First-principles data

compound & space group & functional & elastic stiffness constant C11 [GPa] & elastic stiffness constant C12 [GPa] & elastic stiffness constant C13 [GPa] & elastic stiffness constant C22 [GPa] & elastic stiffness constant C23 [GPa] & elastic stiffness constant C33 [GPa] \\
\hline
Ba7Al4Sb9 & Pmmn, #59 & r²SCAN+rVV10 & 71.3 & 29.2 & 25.2 & 49.3 & 13.4 & 70.7 \\